* AgBiIn4S8 (R3m), at 300 K: r2SCAN meta-GGA median phonon MFP for thermal transport 57 nm, median velocity of the phonons responsible for heat conduction 1.9 km s⁻¹, median τ of heat-carrying phonons 22 ps
* C24H22CuN4O10S2 (P-1, no. 2): HSE06 hybrid DFT computed direct band gap 3.35 eV
* RbTlAu2Se2 (Amm2, no. 38): r2SCAN+rVV10 hole effective mass along [010] 0.41 m_0, hole effective mass along the a axis 1.8 m_0, hole effective mass along the c axis 6.4 m_0
* In0.125Al0.3125Ga0.5625N/GaN heterojunction grown on GaN(0001): HSE06 + spin-orbit coupling conduction band lineup (GaN measured from In0.125Al0.3125Ga0.5625N) -0.00721 eV, computed band gap of In0.125Al0.3125Ga0.5625N 3.24 eV, computed band gap of GaN 3.22 eV
* BaIrAs (P2_13, no. 198): r2SCAN+rVV10 PDOS(EF) of barium 5d orbitals per eV per atom of Ba 0.18, PDOS(EF) of iridium 5d orbitals per eV per atom of Ir 0.31, PDOS(EF) of arsenic 4s orbitals per eV per atom of As 0.010, PDOS(EF) of arsenic 4p orbitals per eV per atom of As 0.22
* Ir4PdIn5 (P4/mmm, no. 123): r2SCAN meta-GGA CIE L* 74, CIE a* 3, b* coordinate in CIELAB colour space 4, CIELAB chroma 5
* LiFe3Cl9 (Cc): r2SCAN+U+rVV10 ΔEf -1.14 eV per atom
* Ba2LaCu2NbO8 (I4/mcm, no. 140): r2SCAN shifted to the HSE06 gap computed E_onset − Eg 0.60 eV, direct absorption edge (α = 10 μm⁻¹) 3.38 eV, direct absorption coefficient at 589 nm 0.00 per μm, photovoltaic efficiency limit of a 0.5 μm film from direct optical transitions 2.7 %
* La2Ti2O7 pyrochlore: HSE06, of the electrons alone, at long wavelengths double refraction 0.000, optical index n 2.244
* Hf2ScN (P63/mmc): r2SCAN meta-GGA (remark: without LO-TO splitting) highest-frequency Γ mode without LO–TO splitting 477 cm^-1
* V5P6O24Te (P1, no. 1): HSE06 hybrid DFT largest magnitude of the magnetisation integrated over one V-centred atomic sphere 2.23 μB
* Au8Al2Ge (C2/m): r2SCAN meta-GGA electric field gradient Vzz at Al 1.45 ×10²¹ V/m², EFG asymmetry parameter η at the Al site 0.69, size of the Al NMR quadrupolar coupling CQ 5.13 MHz, highest ν_NQR(Al) 1.43 MHz, electric field gradient Vzz at Ge 7.38 ×10²¹ V/m², EFG asymmetry parameter η at the Ge site 0.21
* Mg6CrVO8 (P4/mmm): r2SCAN+U ⟨V_Bader⟩(Mg) 4.5 Å³, ⟨V_Bader⟩(Cr) 9.1 Å³, ⟨V_Bader⟩(V) 9.3 Å³, ⟨V_Bader⟩(O) 13.5 Å³
* Tb2CuGe4O12 (P-1, no. 2): r2SCAN meta-GGA ΔEf -2.29 eV per atom
* HfNb3Sn2 (Amm2, no. 38): TM ΔEf -0.32 eV per atom
* BaCaGeO4 (P2_1/m, no. 11), holes: HSE06 + spin-orbit coupling S at carrier concentration 1e+18 cm⁻³ and T = 900 K 769 μV K⁻¹, S at carrier concentration 1e+19 cm⁻³ and T = 900 K 571 μV K⁻¹, S at carrier concentration 1e+20 cm⁻³ and T = 900 K 372 μV K⁻¹, S at carrier concentration 1e+21 cm⁻³ and T = 900 K 168 μV K⁻¹
* BaIn2Se4 (Cccm, no. 66): r2SCAN+rVV10 centroid of the occupied Se 4p PDOS (E_VBM = 0) -1.53 eV
* BAl3P3Sb (Pmm2, no. 25): DFT (PBEsol) cell volume per atom 19.8 Å^3/atom
* rutile MgF2 (P42/mnm), interstitial F: HSE06 hybrid DFT (0/+) donor level above the valence band 0.46 eV, (0/+) donor level below the conduction band 9.01 eV, (−/0) acceptor level above the valence band 3.05 eV, (−/0) acceptor level below the conduction band 6.43 eV
* Y12Co6Al (Im-3, no. 204): r2SCAN meta-GGA computed bandgap 0.00 eV
* Li2NpPuN4 (I-4m2, no. 119): r2SCAN meta-GGA net magnetization 0.62 μB/atom
* layered monoclinic GeSe2, (011)-oriented surface, outermost layer 2 Se, subsurface Se, Se, Ge and 2 Ge, from the bulk band edges: r2SCAN+rVV10 surface ionization potential 5.97 eV
* BN (Fmm2, no. 42), B 1s: HSE06 hybrid DFT VBM-referenced binding energy (BE) 187.92 eV
* ZnGa2Br8 (C2/m, no. 12): r2SCAN+rVV10 shifted to the HSE06 gap refractive index nb at 589 nm 1.91, index of refraction at 33° to the a-axis for a wavelength of 589 nm 1.97, refractive index at 589 nm at 32° to the c axis 2.00
* Y2CoO5 (Pnma, no. 62): HSE06 hybrid DFT computed bandgap 0.43 eV
* C28H22N4 (P-1, no. 2): r2SCAN+rVV10 shortest C–H bond length 1.08 Å, shortest C–N bond length 1.34 Å, shortest N–N bond length 1.35 Å, shortest C–C bond length 1.37 Å
* Sn2P2Se6 (Pc, no. 7): r2SCAN+rVV10 and r2SCAN (remark: signs depend on the cell's orientation) piezoelectric strain coefficient d31 -2.1 pC/N, piezoelectric strain coefficient d32 -6.4 pC/N, piezoelectric strain coefficient d33 51.5 pC/N, piezoelectric strain coefficient d35 -14.4 pC/N
* Cr3Ni5 (Cmmm, no. 65): PET-OMat-S (machine-learned potential) cell volume per atom 11.2 Å^3/atom
* Sr2CoO2Cl2 (I4/mmm, no. 139): HSE06 hybrid DFT largest magnitude of the magnetisation integrated over one Co-centred atomic sphere 2.52 μB
* Ca2ZnN2 (I4/mmm): r2SCAN meta-GGA mh* (Fröhlich model) 1.1 m_0, electron Fröhlich mass 1.8 m_0
* amorphous Bi13.9Al7.5W3.6Te10.7O64.3: r2SCAN+rVV10 (remark: a learned potential made the glass) average Born effective charge of Al 3.02 e, average Born effective charge of Bi 4.15 e, average Born effective charge of O -2.16 e, average Born effective charge of Te 3.88 e, average Born effective charge of W 4.88 e
* Nb4ZnAlC2 (P-6m2), neutral Nb vacancy (site 1 of 2), 32-atom cell: DFT (PBEsol) N(E) within ~0.4 eV of EF 0.434 states/eV per atom